Calculated properties

Within MS1, FrK₂TaO₄ (space group I4̄2m) is found to have a unit-cell volume of 363.2 Å³, a number of formula units Z of 2 and a volume per atom of 22.70 Å³. Within DFT (r2SCAN), HfPd4Au3 (space group I4/mmm) is found to have a unit-cell volume of 262.2 Å³ and a number of atoms in the cell of 16. W₂Fe₆SiGe₃ (space group I4mm) was studied in DFT (PBEsol), where its unit-cell volume (24 atoms) equals 280.5 Å³. Within DFT (LDA), AlRh₅V₆O₂₄ (space group C2/m) is found to have a unit-cell volume of 817.9 Å³, a number of atoms in the cell of 72 and a volume per atom of 11.36 Å³. Within r²SCAN+rVV10, SrBi₂Se₄ (space group Imma) is found to have a unit-cell volume of 868.0 Å³ and a number of formula units Z of 4. MgNiSi (space group Pnma) was studied in DFT (r2SCAN), where its unit-cell volume (Z = 4) equals 166.0 Å³. Within SevenNet-0 (machine-learned potential), Ba₄MnCuSi₆ (space group Fmm2) (remark: not the ground state) is found to have a unit-cell volume (48 atoms) of 1239 Å³. Within DFT (r2SCAN), Ga₂Al₃PAs₄ (space group Imm2) is found to have a unit-cell volume (20 atoms) of 446.2 Å³ and a volume per atom of 22.31 Å³. DyCuOSe (space group P4/nmm) was studied in hybrid DFT (HSE06), where its unit-cell volume (8 atoms) equals 131.4 Å³. NbSTe (space group P6₃mc) was studied in PBE+D3(BJ), where its unit-cell volume equals 133.0 Å³, its number of atoms in the cell equals 6 and its volume per atom equals 22.16 Å³. Within hybrid DFT (HSE06), CaZrGeO5 (space group P-1) is found to have a unit-cell volume of 213.6 Å³ and a number of atoms in the cell of 16. Ca₃InO (space group Pm3̄m) was studied in hybrid DFT (HSE06), where its unit-cell volume (5 atoms) equals 116.1 Å³ and its volume per atom equals 23.21 Å³.